DFT results

Formula & Symmetry & Case & Functional & Remark & Result \\
\hline
Sr2(CN2)F2 & P-3m1, no. 164 & - & r2SCAN & - & shear modulus 13.8 GPa; Young's modulus 38.7 GPa; Poisson ratio 0.40; density 3.57 g/cm³; hydrostatic bulk modulus 66.4 GPa; universal anisotropy index 6.6 \\
CaY2AlN & P4/mmm, no. 123 & - & r2SCAN & - & plasma frequency 0.81 eV; rms Fermi velocity 2.55 ×10⁵ m/s; resistivity times mean free path 224 ×10⁻¹⁶ Ω m²; lowest plasma frequency 0.67 eV; highest plasma frequency 1.03 eV; resistivity times mean free path along best axis 152 ×10⁻¹⁶ Ω m² \\
Ti3AlGeSi4 & Cmcm, no. 63 & - & r2SCAN & - & density 4.47 g/cm³; energy above competing phases 8 meV/atom; cohesive energy 5.00 eV/atom; states at Fermi level 0.27 per eV per atom \\
SrNiIn4 & Cmcm, no. 63 & neutral missing nickel atom, Ni-rich & r2SCAN & - & unrelaxed formation energy 0.79 eV; change of net moment 0.0 μB \\
CuAu8In2 & Immm, no. 71 & - & r2SCAN & - & quadrupole coupling size (In) 115 MHz; highest NQR line (In) 18.6 MHz \\
As2SSe2 & R-3m, no. 166 & - & LDA & - & lowest optical phonon at the zone centre (negative if imaginary) 67.44 cm⁻¹ \\
V2SeS3 & Pm, no. 6 & - & r²SCAN+rVV10 & - & plasma frequency 1.16 eV; rms Fermi velocity 2.12 ×10⁵ m/s; resistivity times mean free path 101 ×10⁻¹⁶ Ω m²; lowest plasma frequency 0.48 eV; highest plasma frequency 1.56 eV; resistivity times mean free path along best axis 70.1 ×10⁻¹⁶ Ω m² \\
BaTb2Mn2O7 & C2/m, no. 12 & - & r²SCAN+U & - & density 7.38 g/cm³ \\
Gd2V2O7 & C2, no. 5 & - & r²SCAN+U & - & mean Bader basin volume (Gd) 15.4 Å³; mean Bader basin volume (V) 8.1 Å³; mean Bader basin volume (O) 16.7 Å³ \\
CsK2I3 & Immm & - & HSE06 & - & calculated least direct gap 4.90 eV; calculated band gap with spin-orbit coupling 4.57 eV; calculated least direct gap with spin-orbit coupling 4.57 eV \\
Nb2Fe5SiB2 & P4/mbm & - & r2SCAN & - & magnetic moment 0.00 μB/atom \\
glassy 51Ta2O5-49Al2O3 (mol%) & - & - & r²SCAN+rVV10 & a learned potential made the glass & Cahill-Pohl minimum thermal conductivity at 300 K 0.90 W/(m K); Cahill-Pohl minimum thermal conductivity at high temperature 0.99 W/(m K); longitudinal speed of sound 4.69 km/s; transverse speed of sound 2.56 km/s \\